Within r2SCAN+rVV10, Sr2Ga (Pnma) is found to have a unit cell volume of 422.3 Å³, a number of atoms in the cell of 12 and a volume per atom of 35.19 Å³.
Within PET-MAD-S 1.6 (machine-learned potential), SrCaTi2O6 (I-42m) is found to have a cell volume V of 230.7 Å³ and a number of formula units Z of 2.
Within r2SCAN+rVV10, Fr2LiSbBr6 (Fm-3m) is found to have a unit cell volume of 1348 Å³ and a number of atoms in the cell of 40.
SrGaAlTe2S2 (Pnc2) was studied in WC, where its cell volume (14 atoms) equals 384.5 Å³.
Sc4STe5 (C2/m) was studied in MACE-MPA-0 (machine-learned potential), where its cell volume equals 567.6 Å³, its number of formula units Z equals 2 and its volume per atom equals 28.38 Å³.
AlLuO3 (P3m1) was studied in PBEsol, where its unit cell volume equals 57.04 Å³, its number of formula units Z equals 1 and its volume per atom equals 11.41 Å³.
Li8S3O (Pm-3m) was studied in PBEsol, where its unit cell volume (12 atoms) equals 159.3 Å³ and its volume per atom equals 13.27 Å³.
Within HSE06, ScNiCuAl (P-3m1) is found to have a unit cell volume (8 atoms) of 120.1 Å³.
GaAs was studied in SevenNet-0 (machine-learned potential), where its unit cell volume (8 atoms) equals 190.2 Å³ and its volume per atom equals 23.78 Å³.
Within r2SCAN+rVV10, Be7O6S (P6_3) is found to have a cell volume V (Z = 2) of 217.8 Å³.
Within PBE+D3(BJ), LaLiH2F2 (R3m) is found to have a conventional cell volume (hexagonal axes) of 215.8 Å³, a number of atoms in the cell of 18 and a volume per atom of 11.99 Å³.
Within r2SCAN, ScOsO4 (P2_12_12) is found to have a volume of the conventional unit cell of 135.1 Å³ and a number of atoms in the cell of 12.